First-principles data

| Crystal | Symmetry | System | Method | Remark | Result | lab value |
|---|---|---|---|---|---|---|
| Sr$_{2}$Au$_{2}$Ga | C2/m, monoclinic | - | r2SCAN meta-GGA | - | reflectance (450 nm) 45 %; reflectance (550 nm) 57 %; reflectance (633 nm) 59 %; reflectance (650 nm) 59 % | - |
| BaBi$_{2}$O$_{6}$ | P$\bar{3}$1m, trigonal | (11$\bar{2}$0) slab, 8.4 Å film | r²SCAN+D4 | - | surface ionization energy 7.2 eV | - |
| Fr$_{4}$RhO$_{4}$ | C2/m, monoclinic | - | r²SCAN+rVV10 | - | electron density of states mass 5.1 m_e; effective density of conduction states at 300 K 2.9e+20 per cm³; distance to the next conduction band of its spin 0.00 eV; hole mass 20 m_e; hole density of states mass 11 m_e; effective density of valence states at 300 K 9.8e+20 per cm³ | - |
| K$_{2}$CuPu$_{3}$O$_{12}$ | C2/m, monoclinic | - | HSE06 hybrid DFT | - | calculated least direct gap 2.29 eV | - |
| Pd$_{5}$GaP | P4/mmm, tetragonal | - | optB88-vdW | - | volume 15 Å³/atom | - |
| ilmenite-type MnSnO$_{3}$ | R$\bar{3}$, rhombohedral | V$_{\mathrm{O}}^{×}$, O-rich | r2SCAN meta-GGA | - | defect formation energy 4.2 eV | - |
| Ca$_{2}$Sn$_{3}$O$_{8}$ | C2/m, monoclinic | CB electrons | HSE06+SOC | - | Seebeck coefficient at 600 K (doping 1e+18 per cm³) -457 μV/K; Seebeck coefficient at 600 K (doping 1e+19 per cm³) -263 μV/K; Seebeck coefficient at 600 K (doping 1e+20 per cm³) -99 μV/K | - |
| SrPd$_{2}$Sn$_{2}$ | I4/mmm, tetragonal | - | r2SCAN meta-GGA | - | field gradient Vzz (Sr) -1.92 ×10²¹ V/m²; field gradient's asymmetry (Sr) 0.00; quadrupole coupling size (Sr) 14.2 MHz; highest NQR line (Sr) 2.37 MHz; field gradient Vzz (Pd) 1.84 ×10²¹ V/m²; field gradient's asymmetry (Pd) 0.00 | - |
| ordered Sn$_{0.25}$Ge$_{0.75}$Te | R3m, rhombohedral | free holes | HSE06+SOC | - | highest power factor over relaxation time (with a coefficient of at least 100 microvolt per K, 300 K) 1.1 ×10¹⁰ W/(m K² s) | - |
| SnGe2SiO8 | Cmmm | - | HISS+SOC | - | calculated band gap 5.1 eV | - |
| Ti$_{2}$ZnSb$_{3}$ | P4$_{2}$/nmc, tetragonal | - | r2SCAN meta-GGA | - | net moment 0.2 μB/atom | - |
| Pd$_{2}$BiTe | P$\bar{6}$m2, hexagonal | +2.4% uniaxial strain along [1-100] | r²SCAN+SOC | - | density of states within about 0.2 eV of the Fermi level 0.529 states/eV per atom; mean Fermi velocity 5.355 10⁵ m/s | - |
| CrB-type YSi | - | - | BEEF-vdW, with its ensemble's spread | - | energy of formation -0.8 eV/atom | formation enthalpy = -135 kJ/mol (298 K) |
| BaYAgSe$_{3}$ | Cmcm, orthorhombic | Sr$_{\mathrm{Ag}}$ | HSE06 hybrid DFT | - | transition level above valence band (+1/0) 2.03 eV; transition level below conduction band (+1/0) 0.04 eV | - |
| Ti4Mn4H | I4/mmm | - | r2SCAN meta-GGA | - | bulk modulus 55 GPa | - |
| Sr$_{3}$CaIr$_{2}$O$_{9}$ | P2$_{1}$/c, monoclinic | - | HSE06 hybrid DFT | - | calculated band gap 0.5 eV | - |
| C$_{2}$H$_{5}$N$_{9}$Te | P2$_{1}$/c, monoclinic | - | r²SCAN+rVV10 | - | field gradient Vzz (Te) -73.5 ×10²¹ V/m²; field gradient's asymmetry (Te) 0.16 | - |
| Ag$_{2}$HgGeTeS$_{3}$ | Cm, monoclinic | CB electrons | r²SCAN+SOC | The undoped crystal's own electrons and holes change the coefficient by 10 μV/K or more up to 10¹⁸ per cm³ at 600 K and up to 10¹⁹ at 900 K, and the second set's often at heavier doping and lower temperature too. Those values hang on the gap, and on giving electrons and holes the same relaxation time. r2SCAN usually makes a gap too narrow. HSE06 gives these bands a gap of 0.80 eV | Seebeck coefficient at 300 K (doping 1e+18 per cm³) -228 μV/K; Seebeck coefficient at 300 K (doping 1e+19 per cm³) -82 μV/K; Seebeck coefficient at 300 K (doping 1e+20 per cm³) -27 μV/K | - |
| BPO$_{4}$ | C222$_{1}$, orthorhombic | - | G0W0@r²SCAN | - | least direct gap by G0W0 from r2SCAN 10.73 eV; excess of the least direct gap over the band gap by G0W0 from r2SCAN 0.00 eV | - |
| Li$_{2}$CaHgCl$_{6}$ | R3, rhombohedral | - | r2SCAN meta-GGA | - | mean Bader basin volume (Li) 3.8 Å³; mean Bader basin volume (Ca) 13.4 Å³; mean Bader basin volume (Hg) 20.5 Å³; mean Bader basin volume (Cl) 30.9 Å³ | - |
| Pd3Cu2Au4Sn | R-3m | (10-14) surface | r²SCAN+rVV10 | perhaps lowered by a distortion | surface energy 1.5 J/m2 | - |
| Ti$_{2}$IrCu | Fm$\bar{3}$m, cubic | - | r2SCAN meta-GGA | - | energy of formation -0.5 eV/atom | - |
| PdTiF$_{6}$ | R$\bar{3}$, rhombohedral | at 300 K | r2SCAN meta-GGA | - | lattice thermal conductivity (a) 4.2 W/(m K); lattice thermal conductivity (b) 4.2 W/(m K); lattice thermal conductivity (c) 5.9 W/(m K) | - |
| CaSc$_{2}$Pd$_{9}$ | P4/mmm, tetragonal | - | r2SCAN meta-GGA | - | mean Bader charge (Ca) 1.33 e; mean Bader charge (Sc) 1.67 e; mean Bader charge (Pd) -0.52 e | - |